[r²SCAN+rVV10] thallium lead hafnium selenide (Tl2PbHfSe4) (C2/c): shortest Hf–Se distance = 2.65 Å, shortest Pb–Se distance = 3.04 Å, shortest Tl–Se distance = 3.15 Å
[PBEsol+DMFT at 600 K with a fixed double counting] MnSi2P4 (Cm), double counting: fixed, bands: pbesol, kelvin: 600: spectral weight on magnetic ions normalised to the total at the poorer edge of the DMFT energy gap, assigned 0 if there is no gap or a broad band sets it = 0.00 %
[r2SCAN] La-Au-Zn compound LaAu2Zn4 (Cmmm): N(EF) = 0.40 per eV per atom
[r2SCAN] Mo-Ni compound MoNi (Cmcm): average Bader volume of Mo = 14.2 Å³, average Bader volume of Ni = 11.6 Å³
[r²SCAN with HSE06 band edges] Ba3NF3 (P21/m), interstitial F (remark: further charges may be stable): (0/−1) level relative to the valence band maximum = 0.69 eV, (0/−1) level's depth below the conduction band minimum = 1.59 eV
[r2SCAN] fluorite-type Ga2Pt (Fm-3m), (110) facet, Ga2Pt-terminated, with Ga2Pt beneath: work function φ = 4.7 eV
[r²SCAN with HSE06 band edges] defect chalcopyrite Ga2ZnSe4, selenium on the gallium site, Wyckoff position 2b at (0, 0, 0.5) (remark: further charges may be stable): 300 K emission peak width (FWHM) for capture of a VBM hole by the -1 charge state = 0.30 eV
[HSE06, corrected for spin-orbit coupling] Sb2O5 (C2/c): formation energy = -1.2 eV/atom; vs lab value: formation enthalpy = -230 kcal/mol (291 K)
[r2SCAN] Ta-Nb compound TaNb (P21/m): B0 = 189 GPa
[r²SCAN+rVV10] Cu3AsP (P-3m1): formation energy = -0.1 eV/atom
[r2SCAN] vanadium palladium nitride (V2PdN) (R3m): interband part of Im ε(ω) at a photon energy of 3 eV = 14, interband part of Im ε(ω) at a photon energy of 5 eV = 8.0
[r2SCAN] Ag-Au-Zn compound Ag5AuZn6 (Immm): shortest Ag–Zn distance = 2.69 Å, shortest Au–Zn distance = 2.69 Å
[r2SCAN] V-Cr-Fe compound V2Cr8Fe (C2/m): ρλ figure of merit along the worst transport axis = 40.9 ×10⁻¹⁶ Ω m²
[PBEsol] CdMg2S2Se (Cmc21), (100) facet, 12.3 Å thick layer: valence band maximum below the vacuum level = 6.2 eV
[r2SCAN] strontium phosphide (SrP7) (P21/c): phosphorus 3p occupation number per atom = 3.5, mean energy of the filled phosphorus 3p states measured from the valence band edge = -3.86 eV
[r2SCAN] Ca-Ru-Zn compound Ca2RuZn6 (P-3m1): Drude plasma energy ħΩ_p = 3.67 eV, √⟨v_F²⟩ = 4.88 ×10⁵ m/s, ρ0λ product = 19.0 ×10⁻¹⁶ Ω m², smallest principal plasma frequency = 3.64 eV, maximum plasma frequency = 3.72 eV, ρλ along the most favorable axis = 18.1 ×10⁻¹⁶ Ω m²
[r²SCAN+rVV10 with HSE06 band edges] Cmcm CaSO4(100) on I-42d CuGaS2(101): VBO (CaSO4 − CuGaS2) = -3.56 eV, CBO (CaSO4 − CuGaS2) = 2.47 eV
[r2SCAN] cubic Sc2O3, aluminum substituting for scandium neighboring nitrogen substituting for oxygen (remark: the host may rearrange around Al_Sc–N_O(+3)): E_bind (Al_{Sc}⁰ + N_{O}⁺³ → (Al_{Sc}–N_{O})⁺³, isolated defects minus complex) = 0.84 eV
[r²SCAN+rVV10] lanthanum magnesium oxide (La3MgO) (Imm2): lanthanum 5d density of states at the Fermi energy per eV per lanthanum atom = 1.16, lanthanum 4f density of states at the Fermi energy per eV per lanthanum atom = 0.14, oxygen 2p density of states at the Fermi energy per eV per oxygen atom = 0.068
[r²SCAN+rVV10] C7H10CuO10 (P-1): copper 3d occupation number per atom = 9.2, mean energy of the filled copper 3d states measured from the valence band edge = -1.93 eV, hydrogen 1s occupation number per atom = 0.4, mean energy of the filled hydrogen 1s states measured from the valence band edge = -7.29 eV, carbon 2p occupation number per atom = 2.1, mean energy of the filled carbon 2p states measured from the valence band edge = -5.56 eV
[r2SCAN] Ca2Au2Ge (C2/c): magnitude of e²qQ/h at the Ge site = 19.6 MHz, frequency of the uppermost Ge NQR line = 3.20 MHz
[r2SCAN] Sc-Fe-Rh-Ga compound Sc2FeRhGa4 (Amm2): magnetization M = 0.0 μB/atom
[r²SCAN+rVV10 with HSE06 band edges] AgGaSe2(110) (I-42d) grown on MgGeP2(110) (I-42d) (remark: not checked against measurements): VBO (AgGaSe2 − MgGeP2) = 0.11 eV, CBO (AgGaSe2 − MgGeP2) = -0.59 eV
[PBEsol+U] lanthanum iridium oxide (La3IrO7) (Cmcm) (remark: has imaginary modes; without LO-TO splitting): highest phonon wavenumber at q = 0 (without LO–TO splitting) = 665 1/cm